formula, symmetry, theory, minimum T with no imaginary phonon modes (SCPH + r²SCAN-corrected MLIP) [K], "anharmonicity measure σ^A at 300 K without zero-point motion (SCPH, r2SCAN-corrected potential)", "static frequency of the softest cell-doubling mode at 300 K (SCPH, r2SCAN-corrected potential) [cm⁻¹]", "lowest static optical phonon frequency at Γ (SCPH, r²SCAN-corrected potential, 300 K) [cm⁻¹]", static frequency of the softest supercell mode at 300 K from SCPH with an r2SCAN-corrected MLIP [cm⁻¹], "S_vib (300 K, SCPH, r2SCAN-corrected MLIP) [J/(mol K)]"
CaAl2P2, P63/mmc, "self-consistent phonons (a learned potential corrected by r²SCAN, on DFT's structure as the potential relaxed it when warm)", 0.0, 0.18, 41, 68, 41, 119.0
BiInTe2, #166, "self-consistent phonons (a learned potential corrected by r²SCAN+rVV10, on DFT's structure as the potential relaxed it when warm)", 0.0, 0.34, 30, 47, 26, 207.6